compound, symmetry, system, lab value, theory, result
PdTlPS₄, "I4/mcm, no. 140", -, -, r2SCAN+rVV10, theoretical band gap 1.25 eV
HoOI, P4/nmm, -, -, r2SCAN+D4, mean atomic volume 23.5 Å3/atom
Ru₂FeSi₂, "C2/m, no. 12", -, -, DFT-PBE, max. atomic moment 2.92 μ_B; saturation magnetization 0.38 T; magnitude of the spin polarization at the Fermi level 42 %; energy of the lowest non-ferromagnetic order relative to the ferromagnetic state 0.0 meV per magnetic atom
IrOsUSi₂, "P4/nmm, no. 129", -, -, DFT-r2SCAN, mean atomic volume 16.8 Å3/atom
FeSe, P63/mmc, no spin, -, revPBE, electronic DOS in a window of about ±0.4 eV centered on the Fermi energy 1.280 states/eV per atom
ReW, "Pm3̄m, no. 221", -, -, DFT-r2SCAN, minimum optical phonon frequency at q = 0 71 cm⁻¹; ω_max(Γ) without LO-TO splitting 71 cm⁻¹
Ba3Sc2O5Te, P4/mmm, -, -, DFT-r2SCAN, E_compound − E_competing phases -6 meV per atom
β-mercury(II) sulfide, -, -, "C11 81.3 GPa (β, 300 K), C12 62.2 GPa (β, 300 K), C44 26.4 GPa (cubic)", DFT (LDA), Hill shear modulus 16.16 GPa; Young's modulus (Voigt–Reuss–Hill average) 44.87 GPa; C11 78.02 GPa; C12 61.28 GPa; C44 25.06 GPa; VRH Poisson's ratio 0.388
VNi₂O₄, "P2/m, no. 10", -, -, r2SCAN+rVV10, max. atomic moment 1.65 μ_B; saturation magnetization 0.86 T; energy of the lowest non-ferromagnetic order relative to the ferromagnetic state 6 meV per magnetic atom
Al₂AsP, "P4̄m2, no. 115", -, -, DFT-PBE, mean atomic volume 22.2 Å3/atom
Sn2Sb2Te2Se3, P-3m1, -, -, r2SCAN+rVV10, ρ_calc 6.16 g/cm3; E_compound − E_competing phases 15 meV per atom; atomisation energy per atom 3.15 eV/atom; density of states at the Fermi energy 0.00 per eV per atom
CdPb₂S₃, "P3̄m1, no. 164", -, -, DFT-HSE06, theoretical lowest direct band-gap energy E_dir 1.255 eV
SbSeBr (antimony selenide bromide), "Pnma, no. 62", -, -, "r2SCAN+rVV10 with independent particles and HSE06's gap, at long wavelengths", long-wavelength birefringence in the independent-particle approximation 0.390; zero-frequency IPA refractive index n(0) 2.99
AuBaGe₂Si, "I4mm, no. 107", -, -, DFT-r2SCAN, enthalpy of formation -0.45 eV/atom
TaZrSi₂, "R3̄m, no. 166", -, -, DFT-r2SCAN, Debye temperature from elastic wave velocities 368.7 K
ReRbF₅, "C2/m, no. 12", -, -, DFT-r2SCAN, enthalpy of formation -2.56 eV/atom